Computed values

At the r2SCAN level, Fe6Pd (space group P4/nmm) shows a unit cell volume (14 atoms) of 172.9 Å³ and a volume per atom of 12.35 Å³.
At the PBEsol level, FePt2Pd6 (space group C2/m) shows a unit cell volume of 259.0 Å³ and a number of formula units Z of 2.
At the PBE level, Ta3Co2Si2B (space group Cmcm) shows a unit cell volume (Z = 4) of 417.3 Å³.
According to HSE06, Ti7Ru (space group I4/mmm) has a unit cell volume of 260.8 Å³ and a number of atoms in the cell of 16.
According to MACE-MPA-0 (machine-learned potential), Mo3Co3Al2 (space group R32) has a unit cell volume (hexagonal axes, Z = 3) of 318.1 Å³.
At the r2SCAN level, V2Fe4GeSi (space group P4/mmm) shows a unit cell volume of 92.08 Å³, a number of formula units Z of 1 and a volume per atom of 11.51 Å³.
At the mBEEF level, Au6InSb (space group Pmm2) shows a unit cell volume (8 atoms) of 147.6 Å³.
According to PBE, Cs2Sb (space group Pnma) (remark: it relaxed far from the starting structure) has a unit cell volume (Z = 8) of 1231 Å³ and a volume per atom of 51.29 Å³.
At the PBEsol level, ZrO2 (space group P3121) shows a unit cell volume (9 atoms) of 225.5 Å³ and a volume per atom of 25.06 Å³.
According to PBE, HfRhSi (space group P-62m) has a unit cell volume (Z = 3) of 143.5 Å³.
At the LDA level, T2-MgAl2C2 (space group P-3m1) shows a unit cell volume of 55.54 Å³, a number of formula units Z of 1 and a volume per atom of 11.11 Å³.
According to SOGGA, Cs2CaMgAs2 (space group P-4m2) has a unit cell volume (Z = 1) of 194.6 Å³.
According to r2SCAN, NbMoN2 (space group R-3m) has a unit cell volume (hexagonal axes) of 125.0 Å³, a number of atoms in the cell of 12 and a volume per atom of 10.42 Å³.
According to r2SCAN, HfTi2InB (space group P4/mmm) has a unit cell volume (Z = 1) of 86.15 Å³ and a volume per atom of 17.23 Å³.
According to r²SCAN+U, Fe2Ge3O8 (space group C2/m) has a unit cell volume (Z = 2) of 275.9 Å³ and a volume per atom of 10.61 Å³.
At the SevenNet-l3i5 (machine-learned potential) level, AsNbO4 (space group Cmmm) shows a unit cell volume (Z = 2) of 148.8 Å³.
According to PET-OMat-S (machine-learned potential), C14 Laves phase ZrRe2 has a unit cell volume (12 atoms) of 211.3 Å³.
According to r2SCAN, PaCP (space group P4/nmm) has a unit cell volume of 94.14 Å³ and a number of formula units Z of 2.
According to PBEsol, CoPdNi4 (space group Cmmm) has a unit cell volume of 134.1 Å³, a number of formula units Z of 2 and a volume per atom of 11.17 Å³.
According to PBEsol, LiIBr2 (space group R-3m) has a unit cell volume (hexagonal axes) of 363.6 Å³, a number of atoms in the cell of 12 and a volume per atom of 30.30 Å³.
At the r2SCAN level, MgZrNb2N4 (space group Pnnm) shows a unit cell volume of 172.3 Å³, a number of atoms in the cell of 16 and a volume per atom of 10.77 Å³.
At the r2SCAN level, SrAs2O6 (space group P-31m) shows a unit cell volume (Z = 1) of 112.5 Å³.
According to r2SCAN, BaBe3O4 (space group P-62c) has a unit cell volume (Z = 2) of 172.6 Å³ and a volume per atom of 10.79 Å³.
According to r2SCAN, K4Fe(CN)5 (space group Cm) has a unit cell volume of 610.2 Å³, a number of formula units Z of 2 and a volume per atom of 20.34 Å³.
According to PBEsol, Zn4Te3S (space group Cm) has a unit cell volume of 410.2 Å³ and a number of atoms in the cell of 16.
At the r2SCAN level, PdAuBi (space group I4mm) shows a unit cell volume of 120.5 Å³ and a number of atoms in the cell of 6.
At the r2SCAN level, Mn6Pt9Ga4 (space group P-4m2) shows a unit cell volume (Z = 1) of 288.2 Å³.
According to r2SCAN, Ti3Re2C4 (space group R-3m) has a unit cell volume (hexagonal axes) of 288.6 Å³ and a number of formula units Z of 3.
According to PBEsol, Ag2SnSbSe4 (space group P2/m) has a unit cell volume of 179.6 Å³ and a number of formula units Z of 1.
According to PET-OMat-S (machine-learned potential), CrAg5 (space group Cmmm) has a unit cell volume of 211.1 Å³ and a number of formula units Z of 2.
At the MACE-MPA-0 (machine-learned potential) level, CoAg (space group P63/mmc) shows a unit cell volume (Z = 2) of 58.81 Å³ and a volume per atom of 14.70 Å³.
At the PBEsol level, La3YIn4O12 (space group Pm) shows a unit cell volume (Z = 1) of 273.0 Å³.